Task: estimate the LDA result for tetragonal aluminum tantalate (I4̄m2).
Answer: conventional cell volume (Z = 2) 134.0 Å³

Task: estimate the r2SCAN result for cubic perovskite barium ruthenate.
Answer: conventional cell volume (Z = 1) 65.21 Å³

Q: What does r2SCAN give for ZrNbMn2 (Fm-3m)?
A: The volume of the unit cell (Z = 4) is 241.7 Å³.

Q: What does PBEsol give for marcasite FeTe2 (Pnnm)?
A: The unit-cell volume is 122.2 Å³ and the number of formula units Z is 2.

Task: estimate the r2SCAN result for tetragonal Au₂Sc (I4/mmm).
Answer: volume of the conventional unit cell (Z = 2) 109.9 Å³ and volume per atom 18.31 Å³

Task: estimate the MACE-MPA-0 (machine-learned potential) result for rhombohedral AuO₄ScZn (R3m).
Answer: unit-cell volume (hexagonal axes) 273.9 Å³ and number of atoms in the cell 21

Task: estimate the r2SCAN result for PtAg3 (I4/mmm).
Answer: conventional cell volume (8 atoms) 133.2 Å³

Q: What does r2SCAN+D3(BJ)-ATM give for hexagonal InKO₂ (P6₃/mmc)?
A: The unit cell volume (Z = 2) is 114.7 Å³.

Q: What does r2SCAN give for cubic sodium orthovanadate (P4̄3m)?
A: The volume of the conventional unit cell is 116.8 Å³ and the number of atoms in the cell is 8.

Task: estimate the PET-OMat-S+D3(BJ) (machine-learned potential) result for trigonal Hg₂S₂SeZn (P3m1).
Answer: unit cell volume (6 atoms) 148.5 Å³

Q: What does r2SCAN+rVV10 give for monoclinic GeKSSe₂Tl (C2/m)?
A: The unit cell volume is 695.3 Å³ and the number of atoms in the cell is 24.

Q: What does AM05 give for rhombohedral CoGe₂HfSi₂ (R3m)?
A: The unit-cell volume (hexagonal axes) is 285.2 Å³ and the number of formula units Z is 3.

Q: What does PBEsol give for RbIn2TlSe4 (P-6m2)?
A: The cell volume is 217.2 Å³ and the number of atoms in the cell is 8.

Task: estimate the MACE-MPA-0 (machine-learned potential) result for monoclinic CaMgMn₃O₈ (Cm).
Answer: cell volume (26 atoms) 295.5 Å³ and volume per atom 11.37 Å³

Task: estimate the HSE06 result for trigonal BaIn₂Mg₂Sc (P3̄m1).
Answer: unit-cell volume 174.2 Å³ and number of formula units Z 1

Task: estimate the revPBE+D3 result for tetragonal thulium nickel borocarbide (I4/mmm).
Answer: unit cell volume (12 atoms) 124.1 Å³ and volume per atom 10.34 Å³